DFT results

* tetragonal aluminium nitride (#136), self-localized electron: r²SCAN (remark: no self-trapped carrier was found) trapping energy 0.00 eV
* ZrNb3O6 (R-3), electrons: HSE06 + spin-orbit coupling highest power factor over relaxation time (300 K) 12 ×10¹⁰ W/(m K² s), highest power factor over relaxation time (600 K) 12 ×10¹⁰ W/(m K² s), highest power factor over relaxation time (900 K) 10 ×10¹⁰ W/(m K² s)
* hexagonal KCuSe (#194): r²SCAN formation energy -0.81 eV per atom
* rhombohedral MgCdO$_{2}$ (#166), F$_{O}$ center, in the growth environment that most promotes this defect: r2SCAN with HSE06 band edges formation energy with Fermi level at valence band top (charge +1) -2.03 eV, formation energy with Fermi level at valence band top (charge 0) 0.89 eV
* orthorhombic ZnGaAlO$_{4}$ (#74), n-type carriers: HSE06 + spin-orbit coupling Seebeck coefficient at 600 K (doping 1e+18 per cm³) -437 μV/K, Seebeck coefficient at 600 K (doping 1e+19 per cm³) -244 μV/K, Seebeck coefficient at 600 K (doping 1e+20 per cm³) -87 μV/K
* Hf2IrSi2 (Immm): r²SCAN interband ε2 (0.5 eV) 43, interband ε2 (0.75 eV) 34, interband ε2 (1 eV) 35, interband ε2 (1.25 eV) 31, interband ε2 (1.5 eV) 24, interband ε2 (2 eV) 16
* orthorhombic calcium indium sulfide (#66), T/K = 300: r²SCAN frequency below which heat is carried (50%) 48 cm-1, frequency below which heat is carried (90%) 146 cm-1
* monoclinic ScHOSe (#11), cell parameters taken from YHOSe: GW (G₀W₀@r2SCAN) calculated smallest direct gap 3.515 eV
* hexagonal Hf$_{3}$Ni$_{3}$Ge$_{2}$Si (#189): PET-OMat-S (machine-learned potential) (remark: without LO-TO splitting) highest zone-center phonon 301 cm⁻¹
* rhombohedral Tl$_{2}$Ga$_{2}$AlAs$_{5}$ (#160), cell parameters taken from Tl$_{2}$Ga$_{2}$AlSb$_{5}$: GGA-PBEsol lowest optical phonon at the zone centre (negative if imaginary) 26.15 cm⁻¹
* MnIn2OsO8 (Cmmm): HSE sizes of the largest moments within atomic spheres (Mn) 3.35 μB, sizes of the largest moments within atomic spheres (Os) 0.44 μB
* tetragonal Be$_{3}$SiAs$_{2}$Te$_{2}$ (#115): an optimally tuned hybrid (PBE-based, with a spin-orbit correction) calculated excess of the least direct gap over the band gap, by the optimally tuned hybrid 0.03 eV